rhombohedral ordered HgS<sub>0.5</sub>Te<sub>0.5</sub> (R3m, No. 160) by PET-OMAD-S (machine-learned potential) → volume of the conventional unit cell (hexagonal axes) 358.5 Å³, number of atoms in the cell 12
orthorhombic Mo<sub>5</sub>CrV<sub>4</sub> (Amm2, No. 38) by MACE-MPA-0 (machine-learned potential) → unit cell volume (20 atoms) 288.8 Å³, volume per atom 14.44 Å³
orthorhombic Ge₄SSeTe₂ (Fmm2) by PBEsol → unit cell volume 764.0 Å³, number of formula units Z 4
hexagonal Bi<sub>2</sub>PbRh<sub>3</sub> (P6/mmm, No. 191) by r2SCAN → cell volume 128.7 Å³, number of atoms in the cell 6
hexagonal Sc<sub>3</sub>O (P6<sub>3</sub>/mcm, No. 193) by r2SCAN → unit cell volume (8 atoms) 146.6 Å³
monoclinic FeSbS (P2<sub>1</sub>/c, No. 14) by r2SCAN → conventional cell volume (12 atoms) 197.4 Å³
cubic Pd<sub>3</sub>Gd (Pm-3m, No. 221) by MACE-MPA-0 (a learned potential that was trained on PBE), at its own relaxed structure and not DFT's → volume of the conventional unit cell (Z = 1) 72.56 Å³
monoclinic WNbSi<sub>4</sub> (C2/m, No. 12) by PBE → unit cell volume 170.5 Å³, number of formula units Z 2